First-principles data

crystal; symmetry; case; functional; remark; result
tetragonal In2Au4YLa5; I4mm; -; DFT (PBEsol); doubtful: the average over energy may be far from the value at the Fermi level itself, and can even change the other way; density of states within about 0.4 eV of the Fermi level 0.886 states/eV per atom
hexagonal CoTi6Te2; P-62m; -; r2SCAN meta-GGA; -; "reflectance (450 nm) 51 %; reflectance (550 nm) 48 %; reflectance (633 nm) 55 %; reflectance (650 nm) 56 %"
chalcopyrite CuGaSe2; I-42d; -; HSE06 with spin–orbit coupling; -; "undoped conductivity over relaxation time (a, 900 K) 0.0015 ×10¹⁸ per Ω m s; undoped conductivity over relaxation time (c, 900 K) 0.0015 ×10¹⁸ per Ω m s"
monoclinic C4H3N2O3PZn; P21/c; -; r2SCAN+rVV10; -; "elastic constant (C11) 81.2 GPa; elastic constant (C12) 10.9 GPa; elastic constant (C13) 40.9 GPa; elastic constant (C22) 21.5 GPa; elastic constant (C23) 23.7 GPa; elastic constant (C33) 113 GPa"
trigonal NpTl2Cs3F9; P-3m1; -; r2SCAN+U; -; "sizes of spin moments (with spin-orbit coupling, Np) 2.45 μB; net spin moment (with spin-orbit coupling) 2.87 μB per formula unit"
tetragonal CuPt2Y; P4/mmm; -; N12; -; volume 16.5 Å³/atom
CsAs2Se3; Pnma; Sb on Se's site, site 4c at 0.09 0.25 0.59; r2SCAN+rVV10 with HSE06 band edges; -; "unpaired electrons (charge +2) 1; unpaired electrons (charge +1) 0.00; unpaired electrons (charge 0) 1; unpaired electrons (charge -1) 0.00"
Ca3AuIn3Ge2; P31m; neutral Au-on-Ge antisite, 27-atom cell, from the pure elements; SevenNet-l3i5 (machine-learned potential); -; formation energy -0.51 eV